DFT results

## tetragonal SrMoO$_{4}$, temperature: 300
Boltzmann equation in r²SCAN+U results
mean lattice thermal conductivity at 300 K by the Boltzmann equation in r2SCAN+U: 3.69 W/(m K)
lattice thermal conductivity in r2SCAN+U at 300 K in the worst direction: 3.33 W/(m K)
ratio of the lattice thermal conductivity in r2SCAN+U at 300 K in the best direction to that in the worst: 1.16
mean width of the phonons, as a share of their frequency, in r2SCAN+U at 300 K: 2.1 %
share of the lattice thermal conductivity that is tunnelling between modes at 300 K by the Boltzmann equation in r2SCAN+U: 7.48 %
measured: thermal conductivity 4.2 W/(m K) (tetragonal, single crystal, along c, 300 K)